Simulation summary

At the r²SCAN level, SrPr2Al2O7 (I4/mmm) shows a me* (DOS) of 0.60 m_0, an effective density of states in the conduction band at 300 K of 1.2e+19 cm^-3, a CB1–CB2 separation of 1.59 eV, a hole mass of 1.4 m_0, a hole density-of-states effective mass of 3.2 m_0 and a valence band effective density of states Nv at 300 K of 1.4e+20 cm^-3.
According to r2SCAN+rVV10, LiIn2PaSe4 (P2/m) has a me* (DOS) of 4.7 m_0, an effective density of states in the conduction band at 300 K of 2.5e+20 cm^-3, a CB1–CB2 separation of 0.09 eV, a hole mass of 0.75 m_0, a hole density-of-states effective mass of 1.3 m_0 and a valence band effective density of states Nv at 300 K of 3.5e+19 cm^-3.
At the r2SCAN+rVV10 level, RbSmSe2 (R-3m) shows a me* (DOS) of 1.3 m_0, an effective density of states in the conduction band at 300 K of 3.8e+19 cm^-3, a CB1–CB2 separation of 2.33 eV, a hole mass of 0.72 m_0, a hole density-of-states effective mass of 1.4 m_0 and a valence band effective density of states Nv at 300 K of 4.3e+19 cm^-3.
At the r2SCAN+rVV10 level, Rb2TeI4Br2 (C2/m) shows a me* (DOS) of 0.49 m_0, an effective density of states in the conduction band at 300 K of 8.6e+18 cm^-3, a CB1–CB2 separation of 0.90 eV, a hole mass of 1.6 m_0, a hole density-of-states effective mass of 4.5 m_0 and a valence band effective density of states Nv at 300 K of 2.4e+20 cm^-3.
At the r2SCAN+rVV10 level, In2SiTe6 (C2/c) shows a me* (DOS) of 1.5 m_0, an effective density of states in the conduction band at 300 K of 4.5e+19 cm^-3, a CB1–CB2 separation of 0.11 eV, a hole mass of 1.2 m_0, a hole density-of-states effective mass of 2.1 m_0 and a valence band effective density of states Nv at 300 K of 7.5e+19 cm^-3.
According to r²SCAN, La2MgO2Se2 (P-4m2) has a me* (DOS) of 1.5 m_0, an effective density of states in the conduction band at 300 K of 4.6e+19 cm^-3, a CB1–CB2 separation of 0.03 eV, a hole mass of 1.2 m_0, a hole density-of-states effective mass of 6.0 m_0 and a valence band effective density of states Nv at 300 K of 3.7e+20 cm^-3.
According to r²SCAN, BiCuF6 (Fm-3m) has a me* (DOS) of 15 m_0, an effective density of states in the conduction band at 300 K of 1.5e+21 cm^-3, an energy distance to the next-lowest conduction band with the same spin orientation of 0.00 eV, a hole mass of 0.37 m_0, a hole density-of-states effective mass of 0.83 m_0 and a valence band effective density of states Nv at 300 K of 1.9e+19 cm^-3.